DFT results

Q: What does r²SCAN+rVV10 give for Y6GaTe3Se2 [C2/m, No. 12]?
A: The magnetic moment per atom is 0.00 Bohr magnetons per atom.